First-principles data

Within r²SCAN, Ba2ZrGeO6 (Fm-3m) is found to have a bulk modulus of 175 GPa. Within r²SCAN, PI3 (P63) is found to have a bulk modulus of 5 GPa. Within r²SCAN, WMnNi2 (I4/mmm) is found to have a bulk modulus of 220 GPa. Within PET-OMat-S (machine-learned potential), ordered Ta0.625Nb0.375 (Im-3m) is found to have a bulk modulus of 179 GPa. Within r²SCAN, Sc6GeP2Te3 (C2/m) is found to have a bulk modulus of 80 GPa. Within PET-OMat-S (machine-learned potential), TaCu3 (P-6m2) is found to have a bulk modulus of 133 GPa. Within r²SCAN, Y3GaSi3 (Imm2) is found to have a bulk modulus of 92 GPa. Within r²SCAN, SrPdZn (P63/mmc) is found to have a bulk modulus of 54 GPa. cubic Cr3B7O13Br boracite was studied in r²SCAN+U, where its bulk modulus equals 169 GPa. TaCo2B2 (I4/mmm) was studied in SevenNet-l3i5 (machine-learned potential), where its bulk modulus equals 295 GPa. Within r²SCAN, MoSi2-type Ti2Zn is found to have a bulk modulus of 122 GPa. Within r²SCAN+rVV10, MgMoTeO6 (P21212) is found to have a bulk modulus of 68 GPa. Ti4GaC2P (P-6m2) was studied in r²SCAN, where its bulk modulus equals 165 GPa. LaMgCu2 (P63/mmc) was studied in r²SCAN, where its bulk modulus equals 59 GPa. Ba8Sn2Bi (C2/m) was studied in r²SCAN, where its bulk modulus equals 17 GPa. Within r²SCAN, SrNi2GeP (I4mm) is found to have a bulk modulus of 66 GPa. Within r²SCAN, ordered Sr2NBr0.2Cl0.8 (R-3m) is found to have a bulk modulus of 52 GPa. Within r²SCAN+rVV10, Ba4Rh2AuZn (P-6m2) is found to have a bulk modulus of 23 GPa. hillite Ca2Zn(PO4)2·2H2O was studied in r²SCAN+rVV10, where its bulk modulus equals 97 GPa. Within r²SCAN, CaZnSnO4 (Imma) is found to have a bulk modulus of 135 GPa. ordered NiRhAs0.5P0.5 (P4mm) was studied in r²SCAN, where its bulk modulus equals 219 GPa. Within r²SCAN, La3Ru2Cu (P4/mmm) is found to have a bulk modulus of 76 GPa. Within r²SCAN, Zr2CoSb2 (F-43m) is found to have a bulk modulus of 114 GPa. Within r²SCAN, MgAg6Ga2 (C2/m) is found to have a bulk modulus of 90 GPa.